| Formula | Space group | Functional | Result |
|---|---|---|---|
| CsNaPbF6 | P312 | r2SCAN+rVV10 | density 4.24 g/cm³; energy above competing phases 42 meV/atom; cohesive energy 3.76 eV/atom |
| indium aluminum antimonide In<sub>6</sub>AlSb<sub>7</sub> | R3, No. 146 | r2SCAN meta-GGA | density 5.430 g/cm³; mean distance to the nearest neighbour 2.777 Å; lattice constant a 12.15 Å; lattice constant c 11.25 Å; mean distance from the Al site to its 4 nearest neighbours 2.687 Å |
| indium gallium sulfide In<sub>2</sub>GaS<sub>4</sub> | Fd-3m, No. 227 | r2SCAN meta-GGA | density 4.57 g/cm³; energy above competing phases 105 meV/atom; cohesive energy 3.45 eV/atom; states at Fermi level 0.26 per eV per atom |
| TiMn3RuP4 | P21/m | r2SCAN+rVV10 | density 5.99 g/cm³; energy above competing phases 72 meV/atom; cohesive energy 4.74 eV/atom; states at Fermi level 0.60 per eV per atom |
| RhSnSbO6 | P42nm | r2SCAN meta-GGA | density 7.07 g/cm³; energy above competing phases 2 meV/atom; cohesive energy 4.63 eV/atom |
| Ga<sub>2</sub>Sn<sub>2</sub>GeO<sub>3</sub>N<sub>4</sub> | P6<sub>3</sub>/mmc, No. 194 | r2SCAN meta-GGA | density 6.67 g/cm³; cohesive energy 4.35 eV/atom |
| copper iron gallium sulfide Cu<sub>2</sub>FeGaS<sub>4</sub> | I-42m, No. 121 | r2SCAN meta-GGA | density 4.30 g/cm³; energy above competing phases 25 meV/atom; cohesive energy 3.98 eV/atom |
| Hf2N | R-3m | r2SCAN meta-GGA | density 13.26 g/cm³; energy above competing phases 99 meV/atom; cohesive energy 7.10 eV/atom; states at Fermi level 0.44 per eV per atom |